At the r2SCAN meta-GGA level, TlIn3F10 [Pmma] shows a distance to the next valence band of 0.00 eV.